Computed values

crystal; symmetry; system; functional; E_form at the VBM (q = +1) [eV]; E_form at the VBM (q = 0) [eV]; E_form at the VBM (q = -1) [eV]
RuSe2; Pa-3; Se vacancy, in the growth that favours it most; r2SCAN with HSE06 band edges; 2.07; 2.83; 4.66